GdPt in Pnma
functional: r²SCAN
real part of the dielectric constant at a wavelength of 633 nm: 5.0
optical dielectric constant (imaginary part, 633 nm): 14

La₁₆As₂O₁₆Te₃Se₂ in Immm
functional: Meep, on r2SCAN+rVV10 with the gap of HSE06
WGP ER (λ = 193 nm): 53.3 dB
wire-grid polarizer transmittance at 193 nm: 28 %

Er₂Au in Pnma
functional: r²SCAN
density of electronic states at εF: 0.79 per eV per atom

VW8 in I4/mmm
functional: r²SCAN
minimum V–W interatomic distance: 2.71 Å
dNN(W–W): 2.72 Å

C₁₈H₁₆CoN₆O₂S₂ in P1̄
functional: r2SCAN+rVV10
elastic tensor component C24: 2.4 GPa
elastic tensor component C25: 2.3 GPa
elastic tensor component C26: 1.0 GPa
elastic tensor component C34: 1.1 GPa
elastic tensor component C35: 3.6 GPa
elastic tensor component C36: -0.4 GPa

YZrBi in P4/nmm
functional: SevenNet-0 (machine-learned potential)
average volume per atom: 27.2 A^3/atom

bismuth disulfide in C2/m
functional: r2SCAN+SOC
remark: The undoped crystal's own electrons and holes change the coefficient by 10 μV/K or more up to 10¹⁸ per cm³ at 900 K, and the second set's often at heavier doping and lower temperature too. Those values hang on the gap, and on giving electrons and holes the same relaxation time. r2SCAN usually makes a gap too narrow. HSE06 gives these bands a gap of 1.47 eV
thermoelectric power of the undoped crystal at 600 K: -316 uV/K
thermoelectric power of the undoped crystal at 900 K: -207 uV/K

Rb₂InTiI₆ in P1̄
functional: r2SCAN+U+rVV10
average Bader volume per Rb atom: 32.1 Å³
average Bader volume per In atom: 29.2 Å³
average Bader volume per Ti atom: 11.8 Å³
average Bader volume per I atom: 52.1 Å³

HoCd2 in P6/mmm
functional: isotropic Eliashberg theory in PBEsol
superconducting critical temperature Tc from the isotropic Eliashberg equations: 0.4 K

Cu2In in I4/mmm
functional: GGA-PBEsol
formation enthalpy: 0.03 eV atom⁻¹
experiment: Cu2In (η, P63/mmc): formation enthalpy = -24 kJ/mol

titanium arsenide in Fm3̄m
functional: a learned potential, on a structure that the potential relaxed and DFT didn't
V_MLIP (MLIP-relaxed geometry, not DFT-relaxed): 17.17 A^3/atom
ΔEf with both energy and relaxation from an ML potential instead of DFT: -0.888 eV atom⁻¹
ΔE_MLIP vs. competing phases (MLIP-relaxed, not DFT-relaxed): 98 meV/atom
experiment: TiAs (P63/mmc): formation enthalpy = -35.8 kcal/mol (298 K)

La₂RhIn₄Ge₂ in I4/mmm
functional: GGA-PBEsol
bulk modulus K: 77 GPa